Calculated properties

| compound | space group | method | effective longitudinal optical phonon frequency [meV] |
|---|---|---|---|
| Sm<sub>3</sub>NaGeS<sub>7</sub> | P6<sub>3</sub>, No. 173 | r²SCAN | 32 |
| ZrBaN<sub>2</sub> | P4/nmm, No. 129 | r²SCAN | 49 |